First-principles data

When rhombohedral LiFe3Hf2V2O12 (space group R3) is calculated with r2SCAN+U, the unit cell volume (hexagonal axes, 60 atoms) is 647.4 Å³. When trigonal NaTi2CO2 (space group P-3m1) is calculated with r2SCAN, the unit cell volume is 62.16 Å³ and the number of atoms in the cell is 6. We ran PBE on hexagonal niobium phosphide (NbP) (space group P63mc) and found that its unit cell volume (4 atoms) is 78.64 Å³. When Cu2ZnSiS4 (space group Pmn21) is calculated with rVV10, the unit cell volume is 298.2 Å³, the number of atoms in the cell is 16 and the volume per atom is 18.64 Å³. When orthorhombic ZrTiSi2 (space group Pmmm) is calculated with MACE-MPA-0 (machine-learned potential), the unit cell volume (4 atoms) is 66.20 Å³ and the volume per atom is 16.55 Å³. When tetragonal Ir5Cd2ZnB2 (space group P4/mbm) is calculated with PBE, the unit cell volume (Z = 2) is 275.0 Å³. When rhombohedral Sm6NpO12 (space group R-3) is calculated with r2SCAN, the unit cell volume (hexagonal axes, 57 atoms) is 856.7 Å³. When monoclinic Ag4GeCS6 (space group Cm) is calculated with PBE, the unit cell volume is 582.1 Å³, the number of formula units Z is 2 and the volume per atom is 24.25 Å³. We ran PBEsol on Li3Os3PdO8 (space group R-3m) and found that its unit cell volume (hexagonal axes) is 459.6 Å³ and its number of atoms in the cell is 45. We ran r2SCAN on Mn2Al (space group I4/mmm) and found that its unit cell volume (Z = 2) is 81.06 Å³. We ran PET-OMat-S (machine-learned potential) on GaAlBi2 (space group R3m) and found that its unit cell volume (hexagonal axes, 12 atoms) is 405.2 Å³. When monoclinic Au3Cu5O4 (space group C2) is calculated with SevenNet-l3i5 (machine-learned potential), the unit cell volume (Z = 2) is 347.1 Å³ and the volume per atom is 14.46 Å³.